Calculated properties

Formula & Space group & Theory & Bulk modulus B0 [GPa] \\
\hline
CdPt2Ca & I4/mmm, tetragonal & DFT-r2SCAN & 114 \\